BeCN2 (I-42d, No. 122), biaxially strained by +1.5% in the (001) plane by PET-MAD-S 1.6 (machine-learned potential) -> volume per atom 9.7 Å³/atom
AgPt2Zr (I4/mmm, No. 139), substitutional Cu on the Pt site, sublattice concentration 1/16 by PBEsol -> substitution energy 1.35 eV
Eu5Pb3 (I4/mcm) by r2SCAN -> absolute local spin moment on Eu including SOC 6.89 Bohr magnetons
MgK2GeSe4 (I-42m, No. 121), biaxially strained by +1.2% in the (110) plane by SevenNet-0 (machine-learned potential) -> volume per atom 28.8 Å³/atom
Co2TeO6 (P42/mnm, No. 136) by r2SCAN+U -> bulk elastic modulus 244 GPa
La2SnTe (R-3m) by r2SCAN+rVV10 -> resistivity–mean free path product along the worst axis 130 ×10⁻¹⁶ Ω m²
MnMg6Se8 (Fm-3m, No. 225) by r2SCAN and HSE06 -> ω_LO,max 306 1/cm
PbIn2MgCl6 (R3, No. 146) by r2SCAN -> volume per atom 29.0 Å³/atom
P41212 SiO2(100) on Pm-3m NiAl(110) by r2SCAN+rVV10 (remark: this method missed its lab check) -> out-of-plane static dielectric constant of the film 4.11
TaFeTe2 (Cm, No. 8) by HSE06 -> calculated monolayer band gap 0.45 eV
Ta2Sn3Se10 (P-3m1), neutral Li interstitial, 45-atom cell by r2SCAN+D3(BJ)-ATM -> near-Fermi-level density of states (DOS, window half-width ≈ 0.4 eV) 0.341 states/eV per atom
PdSr2H4 (Pnma, No. 62) by HSE06 -> electronic dielectric constant 5.58, RI 2.36, linear birefringence 0.049, normal-incidence reflectance below the band gap 0.164, α_e 14.6 Å³ per formula unit